{"formula": "Ta3Ba7O15", "sg": "P1, no. 1", "xc": "DFT (r2SCAN)", "ΔHf [eV atom⁻¹]": -3.13}
{"formula": "Hf2PS2", "sg": "R-3m, no. 166", "xc": "RPA@r2SCAN", "ΔHf [eV atom⁻¹]": -1.58}
{"formula": "Nb3Te0.5Pb0.5", "sg": "Pm-3n, no. 223", "case": "random substitutional alloy", "xc": "DFT (r2SCAN)", "ΔHf [eV atom⁻¹]": -0.13}
{"formula": "SnRb2Br2F4", "sg": "I4/mmm, no. 139", "xc": "r2SCAN+rVV10", "ΔHf [eV atom⁻¹]": -2.44}
{"formula": "Pd3B2", "sg": "P21/c, no. 14", "xc": "DFT (r2SCAN)", "ΔHf [eV atom⁻¹]": -0.20}
{"formula": "MgTm5CaS8", "sg": "Immm, no. 71", "xc": "DFT (r2SCAN)", "ΔHf [eV atom⁻¹]": -2.25}
{"formula": "YSiGe", "sg": "I-4m2", "case": "1 + 1 superlattice", "xc": "DFT (LDA)", "remark": "doubtful: it includes the strain energy of another functional's geometry", "ΔHf [eV atom⁻¹]": -0.60}
{"formula": "Pt2RhCoLa8", "sg": "P2/m, no. 10", "xc": "DFT (r2SCAN)", "ΔHf [eV atom⁻¹]": -0.55}
{"formula": "Sr(InxY1−x)2O4 (x = 0.625)", "sg": "Pnma, no. 62", "case": "random substitutional alloy", "xc": "DFT (r2SCAN)", "ΔHf [eV atom⁻¹]": -2.75}
{"formula": "GaAuTi6", "sg": "Pm-3, no. 200", "xc": "DFT (r2SCAN)", "ΔHf [eV atom⁻¹]": -0.37}
{"formula": "Cs5GeAs3", "sg": "Pnma, no. 62", "xc": "hybrid DFT (HSE06)", "ΔHf [eV atom⁻¹]": -0.45}
{"formula": "ScxZr1−xN (x = 0.233)", "sg": "Fm-3m, no. 225", "case": "random substitutional alloy", "xc": "DFT (r2SCAN)", "ΔHf [eV atom⁻¹]": -2.02}
{"formula": "W2C", "sg": "R-3m, no. 166", "xc": "DFT (PBEsol)", "ΔHf [eV atom⁻¹]": -0.05, "experiment": "W2C (phase not stated): formation enthalpy = -6.3 kcal/mol (298 K, combustion calorimetry)"}
{"formula": "Ba3GeS2O3", "sg": "R3m, no. 160", "xc": "r2SCAN+D3(BJ)", "remark": "doubtful: it includes the strain energy of another functional's geometry", "ΔHf [eV atom⁻¹]": -2.34}
{"formula": "Sn2Mn", "sg": "I4/mcm, no. 140", "xc": "HSE06, corrected for spin-orbit coupling", "ΔHf [eV atom⁻¹]": 0.03, "experiment": "formation enthalpy = -27.4 kJ/mol (tetragonal, 298 K)"}
{"formula": "rock-salt BaTe", "sg": "Fm-3m", "xc": "RPBE", "ΔHf [eV atom⁻¹]": -1.82, "experiment": "formation enthalpy = -269.6 kJ/mol"}
{"formula": "ordered TiAuAl0.5In0.5", "sg": "P-4m2, no. 115", "xc": "hybrid DFT (HSE06)", "ΔHf [eV atom⁻¹]": -0.38}
{"formula": "WTi4C5", "sg": "R3m", "xc": "DFT (r2SCAN)", "ΔHf [eV atom⁻¹]": -0.30}
{"formula": "ordered Ba0.5Ca0.5S", "sg": "R-3m, no. 166", "xc": "DFT (r2SCAN)", "ΔHf [eV atom⁻¹]": -2.39}
{"formula": "Pd5ZnAl2", "sg": "Cmmm", "xc": "DFT (LDA)", "remark": "doubtful: it includes the strain energy of another functional's geometry", "ΔHf [eV atom⁻¹]": -0.75}
{"formula": "Mo3InN5", "sg": "Cmcm, no. 63", "xc": "DFT (r2SCAN)", "ΔHf [eV atom⁻¹]": -0.35}
{"formula": "ZrPo", "sg": "P63/mmc, no. 194", "xc": "DFT (r2SCAN)", "ΔHf [eV atom⁻¹]": -0.51}
{"formula": "TiAl3N4", "sg": "Pm-3m", "xc": "DFT (PBEsol)", "ΔHf [eV atom⁻¹]": -1.38}
{"formula": "ordered Sb1.5P2As0.5Al", "sg": "R3m, no. 160", "xc": "DFT (PBEsol)", "remark": "doubtful: it relaxed to a cell whose proportions differ from the given one's by over 8%", "ΔHf [eV atom⁻¹]": 0.01}